First-principles data

When a Se-site vacancy (VSe) in Se4SnZn2 in I-4, tetragonal is calculated with r²SCAN+rVV10 with HSE06 band edges, the number of unpaired electrons per defect of charge +2 is 0.00, the number of unpaired electrons per defect of charge +1 is 1 and the number of unpaired electrons per defect of charge 0 is 0.00.
When a Mn atom occupying a Sb lattice site (MnSb) in Ba2LaO6Sb in R-3, rhombohedral is calculated with r²SCAN with HSE06 band edges, the number of unpaired electrons per defect of charge -1 is 3, the number of unpaired electrons per defect of charge -2 is 4 and the number of unpaired electrons per defect of charge -3 is 5.
When N on S's site in 2H-SnS2 in P-3m1 is calculated with r²SCAN+rVV10 with HSE06 band edges (remark: further charges may be stable), the number of unpaired electrons per defect of charge +3 is 0.00, the number of unpaired electrons per defect of charge 0 is 1 and the number of unpaired electrons per defect of charge -1 is 0.00.
We ran r²SCAN+rVV10 with HSE06 band edges on antisite S on the Ga sublattice (SGa) in GaS3Y in Ama2, orthorhombic (remark: further charges may be stable) and found that its number of unpaired electrons per defect of charge +3 is 0.00, its number of unpaired electrons per defect of charge +1 is 0.00, its number of unpaired electrons per defect of charge 0 is 1, its number of unpaired electrons per defect of charge -1 is 0.00 and its number of unpaired electrons per defect of charge -2 is 1.
When a N atom occupying an O lattice site (NO) in beta-tellurium trioxide is calculated with r²SCAN with HSE06 band edges, the number of unpaired electrons per defect of charge +3 is 0.00, the number of unpaired electrons per defect of charge +2 is 1, the number of unpaired electrons per defect of charge +1 is 0.00, the number of unpaired electrons per defect of charge 0 is 1 and the number of unpaired electrons per defect of charge -1 is 0.00.
We ran r²SCAN with HSE06 band edges on F on O's site in RbLiMoO4 in Cc (site 4a at 0.24 0.21 0.57) and found that its number of unpaired electrons per defect of charge +1 is 0.00, its number of unpaired electrons per defect of charge 0 is 1 and its number of unpaired electrons per defect of charge -1 is 0.00.